Calculated properties

Formula	Space group	Theory	Total moment μ_tot [μB per formula unit]
GaAlP2	P-4m2	B3LYP	0.00
Ag3Cu2F7	I4/mmm	r2SCAN meta-GGA	0.00